{"compound": "NiCuSi2", "space_group": "P42/nmc", "method": "r2SCAN", "unit cell volume [Å³]": 401.9, "number of formula units Z": 8}
{"compound": "TaW4", "space_group": "R-3m", "method": "PBE", "unit cell volume (hexagonal axes, Z = 3) [Å³]": 246.7}
{"compound": "Sb3AsN12", "space_group": "R3m", "method": "rev-vdW-DF2", "unit cell volume (hexagonal axes, 48 atoms) [Å³]": 787.7}
{"compound": "Li3Cr(PO4)2", "space_group": "C2/m", "method": "r²SCAN+U", "unit cell volume (Z = 2) [Å³]": 265.4}